We ran r²SCAN on a ThGeO4(110) slab in #141 (top layer 2 O, then ThGe) and found that its surface energy per unit area is 1.19 J/m^2.
We ran r²SCAN on a KBa7W8O32(010) slab in #1 (remark: may be polar) and found that its surface energy per unit area is 0.40 J/m^2.
When a Mo4Cr3(100) slab in #139 (4.5 Å thick) is calculated with r²SCAN, the surface energy per unit area is 3.38 J/m^2.
When a Ti4Ir2Co(10-11) slab in #166 (10.9 Å thick) is calculated with HISS (remark: doubtful: it includes the strain energy of another functional's geometry), the surface energy per unit area is 2.30 J/m^2.
We ran r²SCAN on a Mg16TiSn7Ge8P32(121) slab in #82 (remark: may be polar) and found that its surface energy per unit area is 0.91 J/m^2.
When a NaY2F7(01-12) slab in #166 is calculated with r²SCAN, the surface energy per unit area is 0.42 J/m^2.
We ran r²SCAN on a La3Bi3O11(100) slab in #201 (remark: perhaps lowered by a distortion) and found that its surface energy per unit area is 0.48 J/m^2.
We ran r²SCAN+rVV10 on a GaS2(10-1) slab in #2 (top layer S, then Ga) and found that its surface energy per unit area is 0.42 J/m^2.
We ran PET-OMat-S (machine-learned potential) on a Ba2AgAuAs2(11-20) slab in #187 (4.5 Å thick) and found that its surface energy per unit area is 0.55 J/m^2.
When a HfZrO4(110) slab in #2 is calculated with r²SCAN, the surface energy per unit area is 1.51 J/m^2.
When a Ba3(BO3)P(0001) slab in #194 is calculated with r²SCAN+rVV10 (remark: may be polar), the surface energy per unit area is 0.79 J/m^2.
We ran r²SCAN on an In2GeS(101) slab in #122 and found that its surface energy per unit area is 0.62 J/m^2.
We ran r²SCAN on an In2TiO5(100) slab in #62 and found that its surface energy per unit area is 1.01 J/m^2.
When a HgWO4(001) slab in #15 (top layer half a plane of Hg, then 2 O) is calculated with r²SCAN, the surface energy per unit area is 0.55 J/m^2.
When a Cs3C14(0001) slab in #164 is calculated with r²SCAN+rVV10, the surface energy per unit area is 0.17 J/m^2.
We ran BEEF-vdW on the (100) surface of LaAu2Zn2 in I4/mmm (8.2 Å film) (remark: doubtful: it includes the strain energy of another functional's geometry) and found that its surface energy per unit area is 0.95 J/m^2.